Simulation summary

DFT-PBEsol predicts that tetragonal PbMoO₄ [#109] has a unit cell volume of 339.5 Å³, a number of atoms in the cell of 24 and a volume per atom of 14.14 Å³. hybrid DFT (HSE06) predicts that tetragonal Co₂LiP₂ [#139] has a unit cell volume (Z = 2) of 119.8 Å³.